{"formula": "Co₃(P₂O₇)₂", "sg": "P1̄", "xc": "r2SCAN+U", "incompressibility [GPa]": 34}
{"formula": "CuNiS₂", "sg": "I4̄2d", "xc": "DFT (r2SCAN)", "imaginary dielectric function ε_2 (interband only) at 0.5 eV": 62, "imaginary dielectric function ε_2 (interband only) at 0.75 eV": 95, "imaginary dielectric function ε_2 (interband only) at 1 eV": 49, "imaginary dielectric function ε_2 (interband only) at 1.25 eV": 23, "imaginary dielectric function ε_2 (interband only) at 1.5 eV": 11, "imaginary dielectric function ε_2 (interband only) at 2 eV": 4.3}
{"formula": "2H-SnS₂", "sg": "P3̄m1", "case": "S self-interstitial (Sᵢ), Δμ at the growth limit of lowest defect ΔH_f", "xc": "r2SCAN+rVV10 with HSE06 band edges", "ΔH_f (E_F = E_VBM + E_g/2) [eV]": 1.38}
{"formula": "ordered Mg₀.₂₅Cd₀.₅Zn₀.₂₅Te", "sg": "R3m", "xc": "hybrid DFT (HSE06)", "lowest ω_opt(Γ) (< 0 if imaginary) [cm^-1]": 26.08}
{"formula": "KFeF₄", "sg": "Pnma", "xc": "r2SCAN+U", "net magnetization [μB/atom]": 0.00}
{"formula": "Pt2ScInTe5", "sg": "C2/m", "xc": "r2SCAN+rVV10", "E_form [eV per atom]": -0.72}
{"formula": "sodalite-type Cd₄Al₆O₁₂S", "xc": "DFT (r2SCAN)", "static ε_r": 6.7}
{"formula": "SrCoRhO₆", "sg": "P1", "xc": "r2SCAN+U", "single-crystal elastic constant C11 [GPa]": 207, "single-crystal elastic constant C12 [GPa]": 106, "single-crystal elastic constant C13 [GPa]": 66.7, "single-crystal elastic constant C22 [GPa]": 212, "single-crystal elastic constant C23 [GPa]": 69.4, "single-crystal elastic constant C33 [GPa]": 124}
{"formula": "Y4RuGa12", "sg": "Im-3m", "xc": "DFT (r2SCAN)", "imaginary dielectric function ε_2 (interband only) at 3 eV": 16, "imaginary dielectric function ε_2 (interband only) at 5 eV": 9.2}
{"formula": "Tl₂Ag₂ThTe₄", "sg": "C2/m", "xc": "r2SCAN+rVV10", "per-atom electron population of the occupied Th(5f) states": 0.6, "centroid of the occupied Th 5f PDOS (E_VBM = 0) [eV]": -1.23, "per-atom electron population of the occupied Te(5s) states": 1.7, "centroid of the occupied Te 5s PDOS (E_VBM = 0) [eV]": -10.76, "per-atom electron population of the occupied Te(5p) states": 4.5, "centroid of the occupied Te 5p PDOS (E_VBM = 0) [eV]": -2.17}
{"formula": "Ti₃MnPd₄", "sg": "P4/mmm", "xc": "PET-OMat-S (machine-learned potential)", "E_form [eV per atom]": -0.53}
{"formula": "Ba₉TeSe₂", "sg": "C2/m", "xc": "hybrid DFT (HSE06)", "E_form [eV per atom]": -1.00}
{"formula": "SrRuO3", "sg": "Cm", "case": "(100) surface, ending in 2 O over Ru, from the bulk band edges", "xc": "hybrid DFT (HSE06)", "surface electron affinity (EA) [eV]": 4.36}
{"formula": "DyNi4P2", "sg": "P42/mnm", "xc": "DFT (r2SCAN)", "abs. cross section per particle volume (small sphere in water, 400–700 nm) [μm²/μm³]": 21, "abs. cross section per particle volume (small sphere in water, 700–1350 nm) [μm²/μm³]": 6.4}
{"formula": "NaHf₃S₆", "sg": "C2/m", "xc": "r2SCAN+rVV10", "current spin polarisation (positive for majority spin) [%]": 0.00, "root mean square Fermi velocity [10⁵ m/s]": 4.62, "lowest Drude plasma frequency in any crystal direction [eV]": 0.87, "ρλ product [10⁻¹⁶ Ω m²]": 31.2, "minimum ρλ over the transport axes [10⁻¹⁶ Ω m²]": 21.6, "resistivity times electron mean free path along the axis where the product is largest [10⁻¹⁶ Ω m²]": 262.7}
{"formula": "MnPd₂ (100) surface", "sg": "Pnma", "case": "MnPd-terminated, with Pd beneath", "xc": "DFT (r2SCAN)", "workfunction [eV]": 4.33}
{"formula": "KNpPuCl₆", "sg": "P3̄1c", "xc": "r2SCAN+rVV10", "J_s [T]": 0.40}
{"formula": "SrGa₄Al₃", "sg": "P4/mmm", "xc": "DFT (r2SCAN)", "Ga NQCC (absolute value) [MHz]": 17.7, "highest nuclear quadrupole resonance frequency of gallium [MHz]": 8.86}
{"formula": "MgTiAl₂", "sg": "P4/mmm", "xc": "DFT (r2SCAN)", "single-crystal elastic constant C11 [GPa]": 175, "single-crystal elastic constant C12 [GPa]": 33.2, "single-crystal elastic constant C13 [GPa]": 53.3, "single-crystal elastic constant C33 [GPa]": 165, "single-crystal elastic constant C44 [GPa]": 88.8, "single-crystal elastic constant C66 [GPa]": 84.7}
{"formula": "Ca2MnAlO5", "sg": "Ima2", "case": "(110) surface, ending in half a plane of Mn over CaO", "xc": "DFT (r2SCAN)", "workfunction [eV]": 2.82}
{"formula": "MnSc₆O₁₂", "sg": "R3̄", "xc": "r2SCAN+U", "single-crystal elastic constant C15 [GPa]": 11.7}
{"formula": "Sc₃Se₂S₂", "sg": "C2/m", "xc": "DFT (r2SCAN)", "unscreened plasma frequency [eV]": 3.05, "v_F,rms [×10⁵ m/s]": 4.65, "resistivity–mean free path product (ρλ) [×10⁻¹⁶ Ω m²]": 25.6, "smallest principal plasma frequency [eV]": 2.78, "largest principal plasma frequency [eV]": 3.29, "figure of merit ρλ along the optimal transport axis [×10⁻¹⁶ Ω m²]": 20.9}
{"formula": "Sr₅Si₃", "sg": "I4/mcm", "xc": "DFT (r2SCAN)", "DOS at E_F [per eV per atom]": 0.30}
{"formula": "Cu₆GeMoS₈", "sg": "F4̄3m", "xc": "DFT (r2SCAN)", "single-crystal elastic constant C11 [GPa]": 109, "single-crystal elastic constant C12 [GPa]": 74.3, "single-crystal elastic constant C44 [GPa]": 33.8}